{"formula": "CsNa2S4Sb", "sg": "I-42m", "xc": "r2SCAN+SOC", "spin-splitting energy ΔE (VB) [meV]": 10, "VB spin-splitting coefficient α [eV Å]": 0.12, "conduction-electron spin splitting [meV]": 0.00}
{"formula": "SiCl3F", "sg": "Pnma", "xc": "r2SCAN+SOC", "spin-splitting energy ΔE (VB) [meV]": 0.00, "VB spin-splitting coefficient α [eV Å]": 0.00, "conduction-electron spin splitting [meV]": 0.00, "CB spin-splitting coefficient α [eV Å]": 0.00}